## Ca2MnTiO5 (space group Ima2)
harmonic phonons (r2SCAN+U, with PBEsol+U's Born charges) results
lowest optical phonon at Γ (negative if imaginary) by r2SCAN+U: 15 cm⁻¹
highest phonon at Γ without the LO shift by r2SCAN+U: 807 cm⁻¹
lowest phonon among the waves that double the cell (negative if imaginary) by r2SCAN+U: 6 cm⁻¹
most imaginary phonon (negative, or 0 if there is none) by r2SCAN+U: 0 cm⁻¹
top of the phonon spectrum by r2SCAN+U: 807 cm⁻¹
mean phonon frequency by r2SCAN+U: 325 cm⁻¹